DFT results

Tl2CrO4 (thallium chromate) (C2/m, #12)
functional: DFT-r2SCAN
one-dimensional rms displacement of Tl atoms at 298 K: 0.188 angstrom
one-dimensional rms displacement of Cr atoms at 298 K: 0.151 angstrom
one-dimensional rms displacement of O atoms at 298 K: 0.190 angstrom

rutile titanium dioxide, Nb_Ti
functional: r2SCAN with HSE06 band edges
remark: further charges may be stable
luminescence band width at 300 K for capture of a hole by the defect with charge 0: 0.59 eV

CuRbO2 (Cmcm, #63)
functional: DFT-r2SCAN
electron–LO-phonon coupling constant α_e: 4.56
conduction-band polaron binding energy: 139 meV
α_h: 6.45
mean energy of the longitudinal polar phonons: 30 meV

SnPdLa2 (Amm2, #38)
functional: DFT-r2SCAN
spectral width of the hyperbolic regime: 0.00 eV
mean imaginary part of the interband dielectric function from 800 to 2500 nm: 33

FeSi-type RuGe, Va_Ru, in the growth that favours it most
functional: r2SCAN with HSE06 band edges
E_form at the VBM (q = 0): 1.16 eV
E_form at the VBM (q = -1): 1.17 eV
E_form at the VBM (q = -2): 1.20 eV

Pd9MoV2 (P4/mmm, #123)
functional: DFT-r2SCAN
magnetic moment per atom: 0.0 μB/atom

Pt8CoMn2 (C2/m, #12)
functional: DFT-r2SCAN
mean atoms-in-molecules (AIM) charge on Mn: 1.05 e
mean atoms-in-molecules (AIM) charge on Co: 0.75 e
mean atoms-in-molecules (AIM) charge on Pt: -0.36 e

ordered Cd0.25Zn0.75Se (I-42m, #121), temperature: 300
functional: Boltzmann equation in PET-MAD, on a structure that the potential relaxed and DFT didn't
relative coherence contribution to the lattice thermal conductivity at 300 K (BTE, machine-learned potential): 1.52 %
τ_4ph⁻¹/τ_tot⁻¹ for heat-carrying phonons at T = 300 K (machine-learned potential, Boltzmann equation): 14.7 %
phonon mean free path at 50% cumulative lattice thermal conductivity at 300 K (BTE, machine-learning potential): 146.8 nm
lattice thermal conductivity along the a axis at 300 K from the Boltzmann transport equation with a machine learning interatomic potential: 8.79 W m⁻¹ K⁻¹
b-axis lattice thermal conductivity at 300 K (machine-learned interatomic potential, phonon BTE): 8.79 W m⁻¹ K⁻¹
c-axis lattice thermal conductivity at 300 K from the Boltzmann transport equation with a machine-learned potential: 7.95 W m⁻¹ K⁻¹

FeMoHf (Imma, #74)
functional: DFT-r2SCAN
magnitude of the Mo quadrupole coupling constant: 2.22 MHz
maximum molybdenum nuclear quadrupole resonance (NQR) frequency: 0.635 MHz
V_zz at the Fe nucleus: 2.73 ×10²¹ V/m²
η_Q(Fe): 0.80

Al3Ir2 (P-3m1, #164)
functional: DFT-r2SCAN
perceptual lightness L*: 80
a*: -2
b* (CIELAB color): 15
chroma in the CIE L*a*b* colour space: 15

Sb3AsSe6 (P21/m, #11), nanosheet, 1 layer
functional: vdW-DF2
valence band maximum below the vacuum level: 5.3 eV

NiTlNaF6 (P-31c, #163)
functional: r2SCAN+U
electron DOS mass m_de: 0.54 m_e
conduction band effective density of states N_c at 300 K: 1e+19 per cm³
energy of the next same-spin conduction band above the lowest conduction band: 0.64 eV
absolute energy difference between the majority- and minority-spin conduction band edges: 0.05 eV
hole effective mass: 26 m_e
m_dh*: 20 m_e